First-principles data

HSE06 run on MgSrCs2As2 (P-4m2, no. 115) finished: calculated energy band gap = 1.66 eV
HSE06 run on InMg2AgSe4(110) surface (Cm, no. 8), terminated by Se over Mg, from the bulk band edges finished: surface electron affinity (EA) = 4.25 eV